Simulation summary

r2SCAN gives CsCl-type HfRu a temperature coefficient of resistivity at 300 K of 0.37 % per K, a ρ(77 K) of 0.76 micro-ohm cm, a resistivity of a 8 nm nanowire along the most favorable of the three axes at 300 K of 37 micro-ohm cm, a 300 K current-weighted mean free path of conduction electrons of 52 nm, a Drude lifetime τ_D at T = 300 K of 50 fs and an electronic thermal conductivity from the Wiedemann–Franz law at 300 K of 130 W/(m·K).

r2SCAN predicts that Ca2 Ge3 Pd1 Pt4 in No. 115 has an abs. cross section per particle volume (small sphere in water, 400–700 nm) of 22 μm²/μm³ and an abs. cross section per particle volume (small sphere in water, 700–1350 nm) of 5.9 μm²/μm³.

SevenNet-l3i5 (machine-learned potential) predicts that Al5 Ir1 Ni3 Pt1 in No. 99 (remark: without LO-TO splitting) has a highest optical phonon frequency at Γ of 392 cm^-1.

r2SCAN gives Zn4SeS3 in P-43m an average Bader volume per Zn atom of 13.5 Å3, an average Bader volume per Se atom of 29.5 Å3 and an average Bader volume per S atom of 26.4 Å3.

HSE06 predicts that the (100) surface of NiCu2Al in I-4m2 (3.6 Å film) has a calculated bandgap energy of 0.00 eV.

r2SCAN gives Ge1 Pt6 Rh1 in No. 69 a Re(ε) at 633 nm of -18 and an imaginary part of the dielectric function at 633 nm of 26.

HSE06 predicts that a (110)-oriented surface of nickel selenate in No. 63 (O termination above Se and 2 O, from the bulk band edges) has an E_vac − E_VBM of 11.01 eV.

r2SCAN+SOC gives holes in the valence band of As1 N1 Sr2 Zn1 in No. 11 (remark: The undoped crystal's own electrons and holes change the coefficient by 10 μV/K or more up to 10¹⁸ per cm³ at 900 K, and the second set's often at heavier doping and lower temperature too. Those values hang on the gap, and on giving electrons and holes the same relaxation time. r2SCAN usually makes a gap too narrow) a thermopower at 300 K for a doping level of 1e+18 cm⁻³ of 437 μV/K, a thermopower at 300 K for a doping level of 1e+19 cm⁻³ of 246 μV/K, a thermopower at 300 K for a doping level of 1e+20 cm⁻³ of 99 μV/K and a thermopower at 300 K for a doping level of 1e+21 cm⁻³ of 14 μV/K.

r2SCAN gives Mg1 Sc1 Y2 in No. 123 a ρλ figure of merit along the worst transport axis of 32.0 ×10⁻¹⁶ Ω m² and a spin polarization of the current of 13 %.

PET-MAD-S 1.6 (machine-learned potential) gives Al1 Ga1 Hf1 in No. 51 a bulk modulus B of 108 GPa.

r2SCAN predicts that Ge2 La1 Rh2 in No. 129 has a number of 5d electrons per lanthanum atom in filled states of 2.1, an E_F-referenced center of mass of the occupied La 5d partial DOS of -2.71 eV, a number of 4f electrons per lanthanum atom in filled states of 0.2, an E_F-referenced center of mass of the occupied La 4f partial DOS of -1.88 eV, a number of 4d electrons per rhodium atom in filled states of 8.4 and an E_F-referenced center of mass of the occupied Rh 4d partial DOS of -2.77 eV.

rMS-RPBEl predicts that Fe3Si in Fm-3m (-3.6% uniaxial strain along [110], other dimensions held) has a calculated bandgap energy of 0.00 eV. As measured, unstrained Fe3Si (Fm-3m) has a band gap of 0 eV (metallic, no gap).

r2SCAN+SOC predicts that holes in the valence band of O6 Sr1 Te1 Ti1 in No. 149 (remark: The holes are so heavy that they may hop rather than move in bands, which the calculation assumes) has a thermopower at 900 K for a doping level of 1e+18 cm⁻³ of 859 μV/K, a thermopower at 900 K for a doping level of 1e+19 cm⁻³ of 660 μV/K, a thermopower at 900 K for a doping level of 1e+20 cm⁻³ of 462 μV/K and a thermopower at 900 K for a doping level of 1e+21 cm⁻³ of 264 μV/K.

r2SCAN+U predicts that Cu2 O6 Te1 Zn1 in No. 15 has an avg. Bader charge (Cu) of 1.25 e, an avg. Bader charge (Zn) of 1.36 e, an avg. Bader charge (Te) of 3.40 e and an avg. Bader charge (O) of -1.21 e.

r2SCAN+rVV10 with HSE06 band edges predicts that Te-site Se (Se_Te) in pyrite-type magnesium ditelluride in No. 205 has a transition level ε(0/-1) measured from the VBM of 1.53 eV and a transition level ε(0/-1) measured down from the CBM of 0.28 eV.

r2SCAN+U gives trirutile V2WO6 (remark: without LO-TO splitting) a highest optical phonon frequency at Γ of 843 cm^-1.

r2SCAN predicts that Ni1 Si3 Zr3 in No. 12 has an ε_2^inter(3 eV) of 15 and an ε_2^inter(5 eV) of 11.

r2SCAN predicts that Al1 Ge1 Na1 in No. 129 has a vibrational contribution to the free energy at 50 K of 33 meV per atom, a vibrational contribution to the free energy at 100 K of 30 meV per atom, a vibrational contribution to the free energy at 200 K of 12 meV per atom, a vibrational contribution to the free energy at 298 K of -16 meV per atom, a vibrational contribution to the free energy at 600 K of -145 meV per atom and a vibrational contribution to the free energy at 1000 K of -374 meV per atom.

r2SCAN gives Mg14SiBi in Amm2 a DOS at the Fermi level of 0.35 per eV per atom.

r2SCAN+rVV10 predicts that C5H2S4 in No. 19 has a number of 2p electrons per carbon atom in filled states of 3.1, a number of 1s electrons per hydrogen atom in filled states of 0.6, a centroid of the occupied H 1s PDOS (E_VBM = 0) of -7.18 eV, a number of 3p electrons per sulfur atom in filled states of 3.9 and a centroid of the occupied S 3p PDOS (E_VBM = 0) of -3.65 eV.

HSE06 gives F6 Lu1 Na2 in No. 1 a calculated direct band gap of 2.46 eV.

r2SCAN with HSE06 band edges gives a MoIr/ZnTe(001) Schottky contact (remark: this method failed its lab check) an electron barrier height of 1.23 eV and a hole barrier height of 0.72 eV.

r2SCAN+rVV10 predicts that Th4SiBi3 in P2/c has a modulus of rigidity (G) of 36 GPa and a tensile modulus of 94 GPa.

r2SCAN predicts that SrPd(SeO3)2 in C2/c (at 300 K) has a median group velocity of heat-carrying phonons along the direction of highest thermal conductivity of 1.7 km/s and a median lifetime of the phonons responsible for heat conduction along the easiest heat-flow direction of 4.9 ps.

r2SCAN predicts that Hf1 Si2 Ta3 in No. 65 has a calculated bandgap energy of 0.00 eV.

r2SCAN+U predicts that Ba1 Mg30 Mn1 O32 in No. 123 has a Mn local moment of 4.19 μB.

r2SCAN+rVV10 predicts that C17H9Cl2NO3Pb in P-1 has a hole effective mass along a of 2.3 m0.

r2SCAN predicts that Al1 Co1 Os1 Ti1 in No. 216 has an avg. Bader charge (Ti) of 1.48 e, an avg. Bader charge (Co) of -0.82 e, an avg. Bader charge (Os) of -2.69 e and an avg. Bader charge (Al) of 2.03 e.

r2SCAN+rVV10 and r2SCAN predicts that Au1 Cd1 Rb1 S2 in No. 54 has a mean longitudinal optical phonon energy of 19 meV.

r2SCAN predicts that Ge1 Hg1 Na2 O4 in No. 82 has an ε_s of 9.0.

HSE06 gives Al1 Cl2 H1 in No. 71 a calculated bandgap energy of 5.47 eV.

r2SCAN predicts that Mn1 Rh1 Zn2 in No. 225 has a λ at the reflectance dip of 600 nm and a reflectance at the local minimum of the reflection spectrum of 55 %.